ScGeSbTe4 (No. 62), temperature: 300 by r2SCAN+rVV10 → lattice thermal conductivity in its best direction at 300 K by the Boltzmann equation in r2SCAN 2.08 W/(m K), mean lattice thermal conductivity with one isotope of each element at 300 K by the Boltzmann equation in r2SCAN 1.21 W/(m K), share of the heat-carrying phonons' scattering that is by four-phonon collisions at 300 K by the Boltzmann equation in r2SCAN 10.4 %, free path beyond which half of the heat is carried at 300 K by the Boltzmann equation in r2SCAN 15.2 nm, lattice thermal conductivity along a at 300 K by the Boltzmann equation in r2SCAN 0.70 W/(m K), lattice thermal conductivity along b at 300 K by the Boltzmann equation in r2SCAN 2.08 W/(m K)
Cu6MoO8 (No. 200) by r2SCAN+U → electron density of states mass 1.6 m_e, effective density of conduction states at 300 K 4.9e+19 per cm³, distance to the next conduction band of its spin 0.49 eV, hole mass 2.5 m_e, hole density of states mass 4.6 m_e, effective density of valence states at 300 K 2.5e+20 per cm³
Na2CoGeO4 (No. 7), (011) facet, top layer a half layer of Na, then O and, on the other side, top layer a half layer of Na, then Na and O by r2SCAN+U → mean surface energy 0.81 J/m², mean tensile surface stress averaged over directions 0.1 N/m
Cs2(H3PO4)(SeO4) (P21/c) by DFT (r2SCAN) → gap slope with pressure 102 meV/GPa, calculated gap slope with log volume -2.06 eV, calculated least direct gap slope with log volume -2.01 eV, hydrostatic bulk modulus 20.2 GPa
Ti4NiGaN2 (P-6m2), -1.5% uniaxial strain along [1-100] by WC → calculated band gap 0.00 eV
GeSi2C2Sn (No. 156), +3.6% shear, axes [1-100] and [11-20] by DFT (PBEsol) → electrons' mean free path at 300 K 9.457 nm
BaSrZnWO6 (No. 216) by DFT (r2SCAN) → formation energy -2.69 eV/atom
WIrCo2 (No. 38) by MACE-MPA-0 (machine-learned potential) → formation energy -0.16 eV/atom
Sr4In2N (No. 141), neutral vacancy on the nitrogen sublattice, nitrogen-rich environment by DFT (r2SCAN) → unrelaxed formation energy 3.01 eV
Sc3PtZn (Cmcm) by DFT (r2SCAN) → largest spin moment within a sphere 0.34 μB
Na3Ca2TaO6 (No. 70) by DFT (r2SCAN) → energy above hull 0.0 meV/atom, cohesive energy 5.47 eV/atom, density 4.65 g/cm³, formation energy with spin-orbit coupling -2.770 eV/atom
CdAl4S7 (Pmn21) by r2SCAN+rVV10 → energy above hull 89 meV/atom, cohesive energy 4.26 eV/atom, density 2.46 g/cm³